We ran r²SCAN on Ba<sub>5</sub>Al<sub>5</sub>Pb (P-6m2) and found that its total magnetic moment per atom is 0.0 μ_B/atom.

When Rb<sub>4</sub>Hf<sub>5</sub>O<sub>12</sub> (P-3m1) is calculated with r²SCAN, the total magnetic moment per atom is 0.0 μ_B/atom.

We ran r²SCAN+U on CaTi2O4-type MgCr<sub>2</sub>O<sub>4</sub> and found that its total magnetic moment per atom is 0.0 μ_B/atom.

We ran LDA on FePd<sub>7</sub> (Fm-3m) and found that its total magnetic moment per atom is 0.6 μ_B/atom.

When TiNb<sub>4</sub>C<sub>4</sub> (Cm) is calculated with r²SCAN, the total magnetic moment per atom is 0.0 μ_B/atom.

We ran GGA-PBEsol on MgLu<sub>2</sub>CoO<sub>6</sub> (R-3) and found that its total magnetic moment per atom is 0.1 μ_B/atom.

We ran r²SCAN on the (100) surface of Sc4FeRh3 (I4/mmm) (8.9 Å film) and found that its total magnetic moment per atom is 0.2 μ_B/atom.

When In<sub>2</sub>MnZnF<sub>6</sub> (Fm-3m) ((110) biaxial strain, ε = -2%) is calculated with GGA-PBEsol, the total magnetic moment per atom is 0.5 μ_B/atom.

We ran r²SCAN+U+rVV10 on KCuHgCl<sub>5</sub> (C2/c) and found that its total magnetic moment per atom is 0.0 μ_B/atom.

When K<sub>2</sub>CrRh<sub>2</sub>S<sub>6</sub> (C2/m) is calculated with r²SCAN, the total magnetic moment per atom is 0.2 μ_B/atom.

We ran r²SCAN+U on Yb2Co3O8 (C2) and found that its total magnetic moment per atom is 0.2 μ_B/atom.

We ran r²SCAN on CrOs<sub>3</sub> (P6<sub>3</sub>/mmc) and found that its total magnetic moment per atom is 0.0 μ_B/atom.

When MnAl2Se2S2 (C2) is calculated with r²SCAN, the total magnetic moment per atom is 0.0 μ_B/atom.

When Sr<sub>2</sub>InRhO<sub>6</sub> (Fm-3m) is calculated with r²SCAN, the total magnetic moment per atom is 0.2 μ_B/atom.

We ran r²SCAN+U on trigonal RaFeAtO₆ (P312, no. 149) and found that its total magnetic moment per atom is 0.0 μ_B/atom.

When MnIr<sub>6</sub>In<sub>5</sub> (Cmmm) is calculated with r²SCAN, the total magnetic moment per atom is 0.4 μ_B/atom.

When MoBr<sub>2</sub>Cl<sub>3</sub> (P-1) is calculated with r²SCAN+U+rVV10, the total magnetic moment per atom is 0.2 μ_B/atom.

We ran r²SCAN+rVV10 on CoFe<sub>7</sub> (Fm-3m) and found that its total magnetic moment per atom is 2.7 μ_B/atom.

When RuO(OH) (Pmn21) is calculated with r²SCAN, the total magnetic moment per atom is 0.2 μ_B/atom.

We ran r²SCAN+U+rVV10 on V<sub>3</sub>Cl<sub>8</sub> (C2/m) and found that its total magnetic moment per atom is 0.6 μ_B/atom.

When TaMnRu<sub>2</sub> (P4/mmm) is calculated with r²SCAN, the total magnetic moment per atom is 1.0 μ_B/atom.

When unstrained Mn3Ge (D0_22, I4/mmm) is measured, the saturation moment per atom is 0.23 μB (298 K, composition Mn3.4Ge). We ran HSE on Cu3Au-type Mn<sub>3</sub>Ge ((001) biaxial strain, ε = -1%) and found that its total magnetic moment per atom is 3.2 μ_B/atom.

We ran r²SCAN on Ba<sub>2</sub>MgSi<sub>2</sub>O<sub>7</sub> (P-42<sub>1</sub>m) and found that its total magnetic moment per atom is 0.0 μ_B/atom.

We ran r²SCAN on Y3GeO7 (C2221) and found that its total magnetic moment per atom is 0.1 μ_B/atom.

We ran r²SCAN on Zr<sub>8</sub>Fe<sub>2</sub>Ni (C2/m) and found that its total magnetic moment per atom is 0.0 μ_B/atom.

We ran r²SCAN on WFe<sub>5</sub>Al<sub>4</sub> (P4/mmm) and found that its total magnetic moment per atom is 0.0 μ_B/atom.

When MgLaMn<sub>2</sub>Al (F222) is calculated with LDA, the total magnetic moment per atom is 0.4 μ_B/atom.

We ran r²SCAN on WMnPd<sub>14</sub> (P4/mmm) and found that its total magnetic moment per atom is 0.3 μ_B/atom.

When ZnNi<sub>5</sub> (Cmmm) is calculated with HSE, the total magnetic moment per atom is 0.6 μ_B/atom.

We ran r²SCAN on Y<sub>2</sub>O<sub>2</sub>S (I4/mmm) and found that its total magnetic moment per atom is 0.0 μ_B/atom.

We ran r²SCAN+rVV10 on Ca8P5 (Amm2) and found that its total magnetic moment per atom is 0.1 μ_B/atom.

When ZrCo<sub>4</sub>Sn<sub>6</sub> (I-42m) is calculated with r²SCAN, the total magnetic moment per atom is 0.1 μ_B/atom.